GGA-PBE gives orthorhombic CuCrTiSe$_{4}$ [Ima2, orthorhombic] (remark: another spin order may be lower) a net moment of 2.97 μB/formula unit.
r2SCAN+rVV10 gives rhombohedral Bi$_{2}$InTe$_{3}$ [R$\bar{3}$m, rhombohedral] a net moment of 0.00 μB/formula unit.